r2SCAN meta-GGA predicts that the Cl_S–Re_Mo pair in 2H-MoS2 has a lowest energy found relative to the nearest-neighbour configuration for defects 3.98 Å apart in charge state +2 of -0.33 eV, a lowest energy found relative to the nearest-neighbour configuration for defects 4.61 Å apart in charge state +2 of -0.60 eV and a lowest energy found relative to the nearest-neighbour configuration for defects 5.08 Å apart in charge state +2 of -0.35 eV. r2SCAN meta-GGA predicts that Cl on O's site next to Ga on Al's site in alpha-Al2O3 in R-3c has a lowest energy found relative to the nearest-neighbour configuration for defects 3.22 Å apart in charge state +1 of 0.10 eV, a lowest energy found relative to the nearest-neighbour configuration for defects 3.43 Å apart in charge state +1 of 0.11 eV, a lowest energy found relative to the nearest-neighbour configuration for defects 3.56 Å apart in charge state +1 of 0.14 eV, a lowest energy found relative to the nearest-neighbour configuration for defects 3.86 Å apart in charge state +1 of 0.10 eV, a lowest energy found relative to the nearest-neighbour configuration for defects 4.16 Å apart in charge state +1 of 0.15 eV and a lowest energy found relative to the nearest-neighbour configuration for defects 4.33 Å apart in charge state +1 of 0.17 eV. r2SCAN meta-GGA predicts that Sn on In's site next to Sn on In's site in zinc-blende InP in F-43m has a lowest energy found relative to the nearest-neighbour configuration for defects 5.91 Å apart in charge state +2 of -0.09 eV. r2SCAN meta-GGA predicts that the Al_Ga–Be_Ga pair in β-Ga2O3 in C2/m has a lowest energy found relative to the nearest-neighbour configuration for defects 4.47 Å apart in charge state -1 of -0.04 eV.